formula & symmetry & system & theory & remark & result \\
\hline
Cu2ZnSnSe2S2 & Fmm2 & (100) surface & r2SCAN meta-GGA & - & surface energy γ 0.4 J m-2 \\
trigonal CsPaPt2Sb2 & P-3m1, no. 164 & - & r2SCAN+rVV10 & - & reflection dip wavelength λ_dip 450 nm; reflectance at the local minimum of the reflection spectrum 35 % \\
rhombohedral ordered ZnS0.75Te0.25 & R3m, no. 160 & uniaxial strain ∥ [0001]: -3% & Stillinger-Weber (force field) & - & minimum optical phonon frequency ω_min at the Γ point (imaginary modes negative) 59.22 cm⁻¹ \\
NiPt2Zn3 & P4/mmm & - & r2SCAN meta-GGA & - & elastic stiffness constant C11 299 GPa; elastic stiffness constant C12 111 GPa; elastic stiffness constant C13 166 GPa; elastic stiffness constant C33 209 GPa; elastic stiffness constant C44 96.5 GPa; elastic stiffness constant C66 74.7 GPa \\
trigonal vanadium(IV) selenide (VSe2) & P-3m1, no. 164 & ferromagnetic (10-11) planes stacked antiferromagnetically & HSE06+D3(BJ) & - & theoretical energy gap 0.0 eV \\
monoclinic BaMn3(P2O7)2 & P2_1/c, no. 14 & - & HSE06 hybrid DFT & - & high-frequency dielectric constant 2.78; refractive index 1.67; birefringence 0.027; below-bandgap Fresnel reflectance 0.063; electronic dipole polarizability 25.0 Å³ per formula unit \\
monoclinic AgGaSeS & Cc, no. 9 & (010) surface plane & r2SCAN meta-GGA & - & surface energy γ 0.4 J m-2 \\
tetragonal Ba2TeF2 & I4/mmm, no. 139 & at T = 600 K & r2SCAN+rVV10 & - & phononic part of the thermal conductivity for heat flow along the crystallographic a axis 2.2 W/(m·K); κL along b 2.2 W/(m·K); lattice part of the thermal conductivity along c 1.3 W/(m·K) \\
film of hexagonal MoTe2(0001) on cubic HfO2(111), lattice match 2 & - & - & r2SCAN+rVV10 with HSE06 band edges & - & valence-band edge of MoTe2 above that of HfO2 2.77 eV; conduction-band edge of MoTe2 above that of HfO2 -1.45 eV \\
double perovskite strontium magnesium tungstate & I4/m, no. 87 & Sr-site Nd & r2SCAN with HSE06 band edges & further charges may be stable & full width at half maximum of the emission band at 300 K for hole capture at charge 0 0.67 eV \\
wurtz-kesterite Ag2ZnSiS4 & - & uniaxial strain ∥ [001]: -1% & MACE-MPA-0 (machine-learned potential) & - & strain energy Es 0.313 meV atom⁻¹; tension-positive uniaxial stress -0.460 GPa \\
trigonal dichromium tritelluride (Cr2Te3) & P-31c, no. 163 & - & r2SCAN meta-GGA & - & dNN(Cr–Te) 2.73 Å \\
Mo(100)/CuFeO2(01-12) & - & - & r2SCAN+rVV10 & this method failed a lab check: work of separation & ideal work of separation (W_sep) 3.39 J m-2 \\
monoclinic Ca3Ce2ThP6 & C2/m, no. 12 & - & r2SCAN+rVV10 & - & zz component of the Ce electric-field-gradient tensor in its principal axis system 4.75 ×10²¹ V/m²; asymmetry parameter η of the Ce EFG tensor 0.03; zz component of the Th electric-field-gradient tensor in its principal axis system 11.2 ×10²¹ V/m²; asymmetry parameter η of the Th EFG tensor 0.03; Th quadrupolar coupling magnitude 839 MHz; highest-frequency Th NQR line 252 MHz \\
hexagonal RuSn6Bi2 & P-62m, no. 189 & - & r2SCAN+rVV10 & - & Ru 4d electron count per atom (filled states) 7.6; occupied Ru 4d band center relative to the Fermi level -2.25 eV; Sn 5s electron count per atom (filled states) 1.6; occupied Sn 5s band center relative to the Fermi level -6.67 eV; Sn 5p electron count per atom (filled states) 2.3; occupied Sn 5p band center relative to the Fermi level -3.24 eV \\
Ru(0001)/GaS(0001) stack & - & - & r2SCAN+rVV10 with HSE06 band edges & this method failed a lab check: a barrier's change between two metals on one substrate & n-type barrier height 0.68 eV; p-type barrier height 1.59 eV \\
orthorhombic ordered Mg0.25Cd0.25Zn0.5Se & Amm2, no. 38 & - & MACE-MPA-0 (machine-learned potential) & - & B0 48 GPa \\
orthorhombic Ti3Ir4Al & Pmma, no. 51 & - & r2SCAN meta-GGA & - & L* value 78; a* (CIELAB colour) 0.00; CIELAB b* (+ yellow, − blue) 0.00; CIE 1976 a,b chroma 0.00 \\
orthorhombic CoPdAs & Pnma, no. 62 & - & DFT (PBEsol) & - & N(E) within ~0.4 eV of EF 0.535 states/eV per atom; G_Hill 62.58 GPa; modulus of elasticity (Hill average) 169.8 GPa; ΔE relative to P4/nmm 30.54 meV atom⁻¹; ν_VRH 0.357; polycrystalline longitudinal sound velocity 5.278 km/s \\
tetragonal niobium monoarsenide (NbAs) & I4_1md, no. 109 & - & r2SCAN meta-GGA & - & G_Hill 95.88 GPa; modulus of elasticity (Hill average) 242.4 GPa; single-crystal elastic constant C11 290.0 GPa; single-crystal elastic constant C12 141.6 GPa; single-crystal elastic constant C13 114.1 GPa; single-crystal elastic constant C33 236.1 GPa \\
trigonal Cr3Se4 & P-3m1, no. 164 & - & r2SCAN+rVV10 & - & Cr 3d electron count per atom (filled states) 4.8; occupied Cr 3d band center relative to the Fermi level -2.65 eV; Se 4p electron count per atom (filled states) 4.6; occupied Se 4p band center relative to the Fermi level -3.84 eV \\
orthorhombic CdSnSbAs & I2_12_12_1, no. 24 & - & HSE06+SOC & - & undoped thermopower at 300 K with ∇T along c -74 uV/K; undoped thermopower at 600 K with ∇T along c -66 uV/K; undoped thermopower at 900 K with ∇T along c -63 uV/K \\
trigonal Ti2Au3Zn & P-3m1, no. 164 & - & r2SCAN meta-GGA & - & theoretical SOC-corrected band gap 0.00 eV \\
tetragonal AgMnCdAlO4 & I-4, no. 82 & - & HSE06 hybrid DFT & - & net magnetization 0.6 Bohr magnetons per atom \\
tetragonal MgMn2Au9 & P4/mmm, no. 123 & - & r2SCAN meta-GGA & - & atomic volume 17 Å3/atom \\
cubic ordered Cd0.25Zn0.75S & P-43m, no. 215 & S antisite on the Zn site & HSE06 hybrid DFT & further charges may be stable & (1+/0) thermodynamic transition level above the valence band edge 0.61 eV; (1+/0) thermodynamic transition level below the conduction band edge 2.33 eV; (0/2−) thermodynamic transition level above the valence band edge 2.23 eV; (0/2−) thermodynamic transition level below the conduction band edge 0.71 eV \\
tetragonal calcium selenogallate (CaGa2Se4) & I422, no. 97 & Ca-site Li & r2SCAN+rVV10 with HSE06 band edges & further charges may be stable & number of singly occupied orbitals in the 0 charge state 1; number of singly occupied orbitals in the -1 charge state 0.00 \\
monoclinic Y4PdSeS2 & P2/m, no. 10 & - & HSE06 hybrid DFT & - & theoretical energy gap 0.0 eV \\
monoclinic GaPoBr & P2_1/c, no. 14 & Br self-interstitial & r2SCAN+rVV10 with HSE06 band edges & - & zero-phonon line for electron capture in charge state 0 1.21 eV; Franck–Condon shift for electron capture at charge 0 0.50 eV; mean energy of the phonons coupled to electron capture by a center of charge 0 14 meV; classical electron capture barrier for charge state 0 0.25 eV; peak photon energy emitted if electron capture by the 0 charge state is radiative 0.71 eV; full width at half maximum of the emission band at 300 K for electron capture at charge 0 0.38 eV \\
α-hafnium metal & - & Sn at infinite dilution & r2SCAN meta-GGA & it replaces Hf & heat of solution ΔH_sol from the pure element -0.82 eV; dissolution enthalpy under solute-saturated conditions 0.34 eV; volume difference relative to the pure host -2.4 Å³ per solute atom \\
orthorhombic SrSb2S4 & Cmcm, no. 63 & - & r2SCAN+rVV10 shifted to the HSE06 gap & - & theoretical blueshift of the absorption onset from the bandgap 0.27 eV; optical absorption edge at 10 μm⁻¹ (direct transitions only) 1.66 eV; direct absorption coefficient at 589 nm 32 per μm; ideal PCE at 0.5 μm absorber thickness (direct transitions only) 19.9 % \\
Te2O2SeS & Pm & -2% biaxial strain in the (001) plane & DFT-LDA & - & mh* (harmonic average over directions) 0.865 m_e \\